Calculated properties

BiScSe3 (bismuth scandium selenide) (space group R3m), 300 K
functional: r2SCAN+rVV10
median group velocity vg of the heat carriers in the most thermally resistive direction: 1.5 km/s
median lifetime of the phonons responsible for heat conduction along the hardest heat-flow direction: 120 ps

Ni2Mo3O8 (space group P63mc), Zn substituting for Ni (6-fold site), 1 in 4
functional: PBEsol+DMFT
remark: doubtful: the cell's symmetry or starting geometry may have kept it from a lower structure
largest long-lived d-shell local moment in the paramagnetic state: 1.870 μ_B
largest unscreened (instantaneous) d-shell local moment: 1.920 μ_B

BaYCo4P4 (barium yttrium cobalt phosphide) (space group P4/mmm), (101) facet, d_slab = 10.6 Å
functional: GGA-PBEsol
calculated bandgap energy: 0.0 eV

Li4MnSbO6 (space group C2)
functional: r2SCAN+U
ΔHf: -2.1 eV per atom

FrPH4 (space group Cmcm)
functional: HSE
calculated smallest direct gap: 3.36 eV
calculated Eg^SOC: 3.24 eV
calculated smallest same-k valence-to-conduction gap with SOC: 3.36 eV

Cd2Sn2Sb3P (space group C2)
functional: r2SCAN+SOC
remark: The undoped crystal's own electrons and holes change the coefficient by 10 μV/K or more up to 10¹⁸ per cm³ at 300 K, up to 10¹⁹ at 600 K and up to 10²⁰ at 900 K, and the second set's often at heavier doping and lower temperature too. Those values, of which some even have their sign reversed, hang on the gap, and on giving electrons and holes the same relaxation time. r2SCAN usually makes a gap too narrow. HSE06 gives these bands a gap of 0.26 eV
zero-doping Seebeck coefficient at 600 K in the third most conductive principal direction: -88 μV/K
zero-doping Seebeck coefficient at 900 K in the third most conductive principal direction: -94 μV/K

GaAl3P4 (space group P-43m), interstitial Al, in the growth that favours it most
functional: r2SCAN with HSE06 band edges
remark: further charges may be stable
formation energy E_f of the defect with charge +3 for a Fermi level at the top of the valence band: -0.14 eV
formation energy E_f of the defect with charge +2 for a Fermi level at the top of the valence band: 0.93 eV

C4H8N10O8 (space group P-1)
functional: r2SCAN+rVV10
remark: doubtful
directional harmonic mean hole mass ⟨1/mh*⟩⁻¹: 6.694 m_e

Sr4CuAgN2 (strontium copper silver nitride) (space group Amm2)
functional: r²SCAN
ΔHf: -0.4 eV per atom

Dy-Pd-Pb compound Dy2Pd2Pb (space group P4/mbm)
functional: r²SCAN
plasma frequency: 4.36 eV
Fermi-surface rms average of vF: 5.68 ×10⁵ m/s
ρ0 × λ: 16.0 ×10⁻¹⁶ Ω m²
plasma frequency along the direction where it is lowest: 3.70 eV
maximum plasma frequency: 5.45 eV
resistivity scaling figure of merit ρλ for the best axis: 12.2 ×10⁻¹⁶ Ω m²

UPdGa5 (space group P4/mmm)
functional: r²SCAN
main component Vzz of the EFG tensor at Pd: -4.79 ×10²¹ V/m²
EFG asymmetry parameter η at the Pd site: 0.00
Pd quadrupolar coupling constant CQ (absolute value): 76.4 MHz
highest pure quadrupole resonance frequency of palladium: 22.9 MHz

1T-hafnium disulphide
functional: r2SCAN+rVV10
ρ: 6.00 g/cm³
E_compound − E_competing phases: -87 meV/atom
energy of cohesion: 6.09 eV per atom
experimental value: density 6.03 g/cm³ (hexagonal, theoretical density)

Mg-Cu-Ag compound MgCuAg14 (space group Amm2)
functional: r²SCAN
avg. Bader charge (Mg): 1.56 e
avg. Bader charge (Cu): -0.11 e
avg. Bader charge (Ag): -0.10 e

CaY2S4 (calcium yttrium sulfide) (space group Pnma)
functional: r²SCAN
mean onsite force constant of the calcium atoms: 66 N/m
mean onsite force constant of the yttrium atoms: 139 N/m
mean onsite force constant of the sulfur atoms: 104 N/m

VB2/GaAs (001) metal-semiconductor junction
functional: r²SCAN
interface energy: 1.98 J/m^2

SrPtF6 (strontium platinum fluoride) (space group P-31c)
functional: r²SCAN
remark: without LO-TO splitting
maximum zone-center phonon frequency (no LO-TO splitting): 633 cm-1